First-principles data

AgSc5Se8 (space group I-4); r2SCAN; calculated lowest direct band-gap energy E_dir: 0.876 eV
Sc2Si4O11 (space group P-1), at 3 GPa; G0W0+BSE; binding energy of the lowest zero-momentum exciton: 1.649 eV; energy of the lowest optically active exciton: 6.391 eV; refractive index at 589 nm including excitonic effects: 1.622
Si2SeS3 (space group Cm); r2SCAN and r2SCAN+rVV10 (remark: signs depend on the cell's orientation); electronic part of the linear electro-optic coefficient r11: -0.41 pm/V; electronic part of the linear electro-optic coefficient r33: -0.26 pm/V; electronic part of the linear electro-optic coefficient r13: -0.16 pm/V; electronic part of the linear electro-optic coefficient r23: -0.06 pm/V; electronic part of the linear electro-optic coefficient r53: 0.02 pm/V; electronic part of the linear electro-optic coefficient r62: -0.04 pm/V
Mg2C3 (space group C2/m), +3.6% [001] uniaxial strain, lateral dimensions fixed; HSE06 (remark: without LO-TO splitting); highest-frequency Γ mode without LO–TO splitting: 1712 cm-1
BaTlRb2Br5 (space group Cmc21); r2SCAN+rVV10; mean Bader effective charge QB of Rb: 0.86 e; mean Bader effective charge QB of Tl: 0.63 e; mean Bader effective charge QB of Ba: 1.55 e; mean Bader effective charge QB of Br: -0.78 e
Sr2Ca2Sb2O (space group I4/mmm); HSE06; calculated E_gap: 1.45 eV
Sr6Ag5Ga (space group Immm); r2SCAN; mean Bader effective charge QB of Sr: 1.29 e; mean Bader effective charge QB of Ag: -1.24 e; mean Bader effective charge QB of Ga: -1.51 e
AgIO2F2 (space group Cmcm); r2SCAN+rVV10; ΔHf: -0.92 eV per atom
PtHfS4 (space group P-3m1), v(S)⁰ defect (next to 3 Hf), 24-atom supercell; B1WC (remark: doubtful: a hybrid seldom loses a moment, so this one has probably kept a false state from its start); calculated largest gap near EF: 1.087 eV; total spin moment per cell: 0.000 Bohr magnetons; largest local spin magnetic moment μ_spin: 0.000 Bohr magnetons
β-Li2SO4 (space group P21/c); r2SCAN; conduction-band Fröhlich electron–phonon coupling constant: 2.44; electron polaron binding energy: 206 meV; m*_pol (electron): 1.0 m_e; average ħω_LO: 82 meV
Ce2O2S (space group P-3m1), biaxial ε∥ = +2%, (0001) plane; PBEsol (remark: doubtful); D(E) averaged from about 0.2 eV below to about 0.2 eV above EF: 2.596 states/eV per atom
Al2Fe3Ge (space group P63/mmc); r2SCAN; plasma frequency: 2.22 eV; rms electron group velocity at EF: 2.80 ×10⁵ m/s; interconnect figure of merit ρλ: 29.5 ×10⁻¹⁶ Ω m²; smallest principal plasma frequency: 2.19 eV; largest intraband plasma frequency: 2.28 eV; ρ × λ (best axis): 27.8 ×10⁻¹⁶ Ω m²
Sc12C5N (space group C2/m); r2SCAN; average Bader volume per Sc atom: 16.3 Å³; average Bader volume per C atom: 19.1 Å³; average Bader volume per N atom: 15.6 Å³
GaAgMg2 (space group P4/mmm); r2SCAN; DOS at EF: 0.31 per eV per atom
RbMgI3 (space group Pnma); r2SCAN+rVV10; F_vib(50 K): 15 meV/atom; F_vib(100 K): 6 meV/atom; F_vib(200 K): -27 meV/atom; F_vib(298 K): -72 meV/atom; F_vib(600 K): -256 meV/atom; F_vib(1000 K): -559 meV/atom
Sr2ZnCd3Ga2Si2 (space group C2); PET-OMat-S (machine-learned potential); bulk modulus B: 49 GPa
MgV2O4 (space group I41/a); r2SCAN+U; Δa/a0 in percent at a ΔV/V0 of 1%: 0.34; percent expansion of the c axis for 1% volume expansion: 0.32
SrCoGe (space group Pnma); r2SCAN; electron effective mass: 1.60 m_e
NiCr3P4O16 (space group Pm); r2SCAN+U; electron effective mass for density of states calculations: 6.7 m_e; effective DOS Nc (T = 300 K): 4.3e+20 cm⁻³; E(next same-spin CB) − E(lowest CB): 2.06 eV; mh*: 11 m_e; effective hole mass for density of states calculations: 12 m_e; effective density of states for holes at T = 300 K: 1e+21 cm⁻³
NiNaRbAs2 (space group Cmcm); r2SCAN; bulk modulus B: 29 GPa
SnZnLi2S4 (space group Pc); r2SCAN; ΔHf: -1.05 eV per atom
Fe2CuBa2F14 (space group C2/c); r2SCAN+U; distance to the convex hull: 45 meV/atom; density: 4.38 g cm⁻³
AuRhCa (space group Imma); r2SCAN; L* value: 82; a* value: -1; CIELAB yellow-blue coordinate b*: 5; CIELAB chroma: 5
Pt3CaO4 (space group Pm-3n); HSE06; calculated E_gap: 0.00 eV